Computed values

wüstite (FeO)
functional: BEEF-vdW
remark: in its own antiferromagnetic order
total magnetic moment: 0.00 μB per formula unit

monoclinic Ga2Si2O7 (space group C2/c, no. 15)
functional: HSE06
total spin moment per formula unit: 0.00 μB